Simulation summary

According to optB86b-vdW, trigonal TiMg2O4 in P-3m1, No. 164 has a cell volume V (14 atoms) of 159.5 Å³.
At the PBEsol level, Sr3Sc4O9 in R-3 shows a cell volume V (hexagonal axes, Z = 3) of 646.4 Å³.
At the PBE level, hexagonal Na2Te in P63/mmc, No. 194 shows a cell volume V (Z = 2) of 170.0 Å³ and a volume per atom of 28.33 Å³.
According to PBE+D3, tetragonal Ga4P3As in P-4m2, No. 115 has a cell volume V of 172.3 Å³ and a number of formula units Z of 1.
At the r2SCAN+rVV10 level, trigonal SnInBaH in P3m1, No. 156 shows a cell volume V of 105.0 Å³ and a number of atoms in the cell of 4.
According to MACE-MPA-0 (machine-learned potential), trigonal TiCr2Ag2Se6 in P-31m, No. 162 has a cell volume V (Z = 1) of 235.6 Å³.
At the vdW-DF-cx level, hexagonal CuCaSb in P63/mmc, No. 194 shows a cell volume V of 136.4 Å³ and a number of atoms in the cell of 6.
At the GFN1-xTB (tight binding) level, NbVW2S7Se in Pm shows a cell volume V (12 atoms) of 197.2 Å³.
According to r2SCAN, tetragonal Be5Ti3 in P4/mmm, No. 123 has a cell volume V of 92.08 Å³, a number of formula units Z of 1 and a volume per atom of 11.51 Å³.
At the PET-MAD-S 1.6 (machine-learned potential) level, hcp Zn in P63/mmc (remark: doubtful: it relaxed to a cell whose proportions differ from the given one's by over 8%) shows a cell volume V of 30.21 Å³ and a number of atoms in the cell of 2.
At the Stillinger-Weber (force field) level, Cd4ZnHg3Se8 in Cm shows a cell volume V of 870.3 Å³ and a number of formula units Z of 2.
According to r2SCAN+U, monoclinic Ti3SiO6 in P21/m, No. 11 has a cell volume V of 210.8 Å³ and a number of atoms in the cell of 20.